HSE06+D3 run on Sn5Mg3O8 (space group Cmm2), 2D sheet, 1 layer thick finished: cleavage energy = 0.26 J m-2